Simulation summary

- Lu3PO3 (C2/m): r²SCAN formation energy relative to the convex hull 110 meV atom⁻¹, E_coh per atom 6.72 eV per atom, density 8.99 g cm⁻³
- crystalline Hf3MoN4 in contact with a-ZrO2, with 4.5 interfacial O atoms per nm²: r2SCAN with HSE06 band edges (remark: a learned potential made the glass; doubtful) p-type SBH 3.602 eV
- LaAu2As2 (Cmcm): r²SCAN ε″ (interband, 0.5 eV) 39, ε″ (interband, 0.75 eV) 25, ε″ (interband, 1 eV) 21, ε″ (interband, 1.25 eV) 17, ε″ (interband, 1.5 eV) 17, ε″ (interband, 2 eV) 19
- Sc2TiPt9 (P4/mmm): r²SCAN DOS at the Fermi level (SOC included) 0.58 per eV per atom, cohesive energy including spin-orbit coupling 5.96 eV per atom
- Co2AlGe (P4/mmm): r2SCAN+SOC Co orbital magnetic moment (spin quantization axis along a) 0.020 μ_B
- Rb2CuCl2F2 (Immm): HSE maximum absolute site-projected moment within Cu spheres 0.76 μ_B
- FeAl2V3O12 (C2/m): r2SCAN+U largest site-resolved magnetic moment 3.92 μ_B, saturation magnetization 0.00 T, FM stabilisation energy against the most favourable competing order -8 meV per magnetic atom
- PdAu2Sn6 (C2/m): r²SCAN ε″ (interband, 3 eV) 11, ε″ (interband, 5 eV) 4.8
- Y6MnGe2S14 (P3): r²SCAN formation energy relative to the convex hull 0.0 meV atom⁻¹, E_coh per atom 5.13 eV per atom, density 4.03 g cm⁻³; vs measured: Y6MnGe2S14 (hexagonal, P63): density 4.11 g/cm³ (calculated from X-ray cell)
- apatite-type Sr5(AsO4)3F, conduction electrons: HSE06+SOC thermoelectric power at 600 K and a carrier density of 1e+18 cm⁻³ -479 uV/K, thermoelectric power at 600 K and a carrier density of 1e+19 cm⁻³ -284 uV/K, thermoelectric power at 600 K and a carrier density of 1e+20 cm⁻³ -114 uV/K
- Ti6Ga2N (P-3m1), (20-21) surface: r²SCAN electron work function 3.95 eV
- ZrRhIrPt (Pmmm): r²SCAN ε″ (interband, 0.5 eV) 10, ε″ (interband, 0.75 eV) 31, ε″ (interband, 1 eV) 40, ε″ (interband, 1.25 eV) 31, ε″ (interband, 1.5 eV) 28, ε″ (interband, 2 eV) 18